DFT results

compound  space group  method  remark  net moment [μB/formula unit]
Cs2RbCrF7  Cmmm  DFT-r2SCAN  another spin order may be lower  2.00
Ca2MnCoO6  P4/mmm  DFT-PBEsol  another spin order may be lower  4.98
Na3MoO5  I4/mmm  r2SCAN+rVV10  -  0.00
Ru3O3F8  P4/mcc  DFT-r2SCAN  -  0.00
C14H16FeN2O6  P21/c  r2SCAN+rVV10  -  4.00
Co3Ga  P6_3/mmc  WC  -  3.85
PbCrF6  Fm-3m  SCAN+rVV10  another spin order may be lower  2.0
CoPdAu2In  P3m1  PBEsol+SOC  not the ground state  1.96
NiIr2Zn  I-4m2  DFT-r2SCAN  -  0.00
Li4Rh4Pd8Ge3Si3  C2/m  r2SCAN+rVV10  -  0.00
Tl2WO6  P21/c  DFT-r2SCAN  -  0.00
Co2CuAl  P4/mmm  DFT-HSE06  doubtful: it relaxed to a cell whose proportions differ from the given one's by over 8%; another spin order may be lower  3.40
In2Ti5O12  C2/m  DFT-r2SCAN  -  0.00
MgTi2CrIr2Al2  P-4m2  DFT-r2SCAN  -  1.00
Ba2MnFeO6  P4/mmm  DFT-r2SCAN  -  7.0
europous oxide  Fm-3m  DFT-r2SCAN  -  6.95
gadolinium sesquioxide  R-3c  DFT-r2SCAN  -  0.00
SrNiScSe3  Cmcm  DFT-r2SCAN  -  0.00
MnFe2Si  P4/mmm  DFT-PBEsol  -  3.11
Cr7Ge  P-4m2  DFT-PBEsol  -  2.13
Gd4BiSbO4  P4/mmm  DFT-PBEsol  another spin order may be lower  27.89
Mn2FePtNi8  Cm  DFT-HSE06  another spin order may be lower  17.12
tetracobalt nitride  Pm-3m  DFT (LDA)  -  6.02
Ca2Fe2Ge  C2  DFT-PBE  -  0.00
LuMgRhSn  F-43m  DFT-PBE  -  0.00
La2ScV  Pmm2  DFT (LDA)  another spin order may be lower  2.02
Fe4Pt6CoNi  P4/mmm  DFT-r2SCAN  another spin order may be lower  17.82
CdCrSe2  I2_12_12_1  DFT-r2SCAN  -  4.0
VPt  Pm-3m  PBEsol+SOC  -  1.92
ScW6O12  R-3  DFT-r2SCAN  -  0.00
Mg2Ag6Ga  P-62m  r2SCAN+rVV10  -  0.00
FeRh4ZnPb2  P4/mmm  DFT-HSE06  another spin order may be lower  3.89